DFT-r2SCAN run on Tl2VI5Br (I4mm) finished: volume of the unit cell (18 atoms) = 661.0 Å³
DFT-PBEsol run on In4Ga4Al4P11N (Fmm2) finished: volume of the unit cell = 1997 Å³, number of atoms in the cell = 96, volume per atom = 20.80 Å³
DFT-r2SCAN run on Ga3TiSn2N2 (P3m1) finished: volume of the unit cell = 162.8 Å³, number of atoms in the cell = 8
LAK run on β-Nb2C finished: volume of the unit cell (Z = 3) = 129.8 Å³
DFT-r2SCAN run on orthorhombic Hf24Ge15Bi (Imm2) finished: volume of the unit cell (80 atoms) = 1523 Å³, volume per atom = 19.04 Å³
MS2 run on rock-salt LaS (Fm-3m) finished: volume of the unit cell (Z = 4) = 200.5 Å³
r2SCAN+rVV10 run on orthorhombic RbAgBr2 (Cmcm) finished: volume of the unit cell = 525.1 Å³, number of atoms in the cell = 16
PET-OMat-S (machine-learned potential) run on orthorhombic VW2MoSi8 (Cmmm) finished: volume of the unit cell = 322.9 Å³, number of formula units Z = 2, volume per atom = 13.45 Å³
DFT-PBEsol run on hexagonal PbHfSi3O9 (P-6c2) finished: volume of the unit cell (Z = 2) = 382.2 Å³
DFT-HSE06 run on tetragonal AgCuZnGeS4 (I-4) finished: volume of the unit cell (16 atoms) = 324.6 Å³
r2SCAN+rVV10 run on RaBaCuScO3Te (P4/nmm) finished: volume of the unit cell (Z = 2) = 307.7 Å³, volume per atom = 19.23 Å³
r2SCAN+rVV10 run on monoclinic Cu2CdSiSeS3 (Cm) finished: volume of the unit cell (Z = 2) = 313.4 Å³, volume per atom = 19.59 Å³
DFT-r2SCAN run on monoclinic Pd6Ag3Ge (P2_1/m) finished: volume of the unit cell = 313.8 Å³, number of atoms in the cell = 20
DFT-r2SCAN run on trigonal TiCrAs2 (P-3m1) finished: volume of the unit cell (4 atoms) = 68.40 Å³, volume per atom = 17.10 Å³
DFT-r2SCAN run on RbHgZnF6 (C2/m) finished: volume of the unit cell = 618.8 Å³, number of atoms in the cell = 36
DFT-r2SCAN run on tetragonal Rb3YF6 (I4/mmm) finished: volume of the unit cell = 469.6 Å³, number of formula units Z = 2
DFT-PBEsol run on tetragonal CrNiRh2 (P4/mmm) finished: volume of the unit cell = 49.50 Å³, number of atoms in the cell = 4
SevenNet-l3i5 (machine-learned potential) run on orthorhombic Cd3ZnO4 (Pmm2) finished: volume of the unit cell = 120.4 Å³, number of formula units Z = 1, volume per atom = 15.06 Å³
EAM (force field) run on monoclinic Ni8Cu2Au (C2/m) finished: volume of the unit cell (22 atoms) = 254.3 Å³
DFT-HSE06 run on orthorhombic CaIrRu (Imma) finished: volume of the unit cell (Z = 4) = 210.2 Å³
DFT-PBE run on CsCl-type LiMg finished: volume of the unit cell (Z = 1) = 40.20 Å³, volume per atom = 20.10 Å³
DFT-HSE06 run on monoclinic KNa2H3Cl6 (C2/m) finished: volume of the unit cell (Z = 2) = 622.4 Å³
WC run on vacancy-ordered double perovskite Rb2PdBr6 (Fm-3m) finished: volume of the unit cell (Z = 4) = 1105 Å³, volume per atom = 30.69 Å³
DFT-r2SCAN run on BaSr9Ca4 (P63/mmc) finished: volume of the unit cell = 1516 Å³, number of formula units Z = 2
GFN1-xTB (tight binding) run on orthorhombic ordered Sn0.125Si0.375Ge0.5 (Amm2) finished: volume of the unit cell (16 atoms) = 386.1 Å³
MACE-MPA-0 (a learned potential that was trained on PBE), at its own relaxed structure and not DFT's run on Hf5Sn3 (P63/mcm) finished: volume of the unit cell = 354.6 Å³, number of formula units Z = 2
r2SCAN+D3(BJ)-ATM run on monoclinic Ba5SrO6 (C2/m) finished: volume of the unit cell (Z = 2) = 489.7 Å³, volume per atom = 20.40 Å³
DFT-HSE06 run on orthorhombic Ag2HfSeTe2 (Cmc2_1) finished: volume of the unit cell = 636.1 Å³, number of formula units Z = 4
DFT (LDA) run on tetragonal ordered Si0.5Ge0.5O2 (I4_1/a) (remark: doubtful: it relaxed to a cell whose proportions differ from the given one's by over 8%) finished: volume of the unit cell (24 atoms) = 246.1 Å³, volume per atom = 10.25 Å³
vdW-DF3-opt1 run on cubic Mg6SnSiNF (F-43m) finished: volume of the unit cell (Z = 4) = 655.7 Å³
DFT-r2SCAN run on Y3TiRu4 (P4/mmm) finished: volume of the unit cell (Z = 1) = 144.9 Å³
r2SCAN+rVV10 run on cubic Bi2Nb3Te5 (I-43m) finished: volume of the unit cell = 987.6 Å³, number of formula units Z = 4